Crystal & Symmetry & Method & Result \\
\hline
MnIrCoGe & F-43m & LDA & density of electronic states g(E) within roughly 0.2 eV on either side of the Fermi level 0.424 states/eV per atom; ⟨v_F⟩ 3.893 10⁵ m/s; spin polarisation in the vicinity of the Fermi level 24.26 %; arithmetic mean of the Voigt and Reuss shear moduli 75.37 GPa; modulus of elasticity (Hill average) 205.7 GPa; C11 312.0 GPa \\
Sc6ZrIn & P4/mmm & r2SCAN & average QTAIM charge of Sc 0.79 e; average QTAIM charge of Zr -2.44 e; average QTAIM charge of In -2.31 e \\
Zr3GaC(150) & Cmcm & PBEsol & specific surface energy 2.05 J m⁻² \\
Sr2Cu2AsP & P-6m2 & r2SCAN & average QTAIM charge of Sr 1.42 e; average QTAIM charge of Cu -0.10 e; average QTAIM charge of As -1.27 e; average QTAIM charge of P -1.38 e \\